First-principles data

r²SCAN gives HfF4 in #84 a formation energy of -4.08 eV/atom. Experimentally, HfF4 (monoclinic, C2/c) has a formation enthalpy of -461.4 kcal/mol (298 K). r²SCAN gives AlRu2Sc in #44 a formation energy of -0.56 eV/atom.